scandium phosphide (Sc7P3) [P6_3mc]
functional: DFT-r2SCAN
bulk modulus B0: 85 GPa